First-principles data

Q: What does r2SCAN meta-GGA give for Y3InN2 in P63/mmc?
A: The real permittivity ε′ at 633 nm is -3.8 and the imaginary part of the dielectric function at 633 nm is 12.

Task: estimate the r2SCAN meta-GGA result for Co$_6$Ti$_2$B(100) in Fm-3m, no. 225 (terminated by Co$_4$B over Co and, on the other side, terminated by Co over 2 Ti).
Answer: mean surface energy γ 2.86 J/m2 and mean surface stress (f$_{xx}$ + f$_{yy}$)/2 (tension positive) 2.5 N/m